DFT results

trigonal CaTaSbO6 [P-31c, trigonal], calculated at 600 K by r2SCAN meta-GGA → median group speed of heat-carrying modes in the direction of best heat conduction 2.5 km s⁻¹, median lifetime of heat-carrying phonons along the direction of highest thermal conductivity 5.2 ps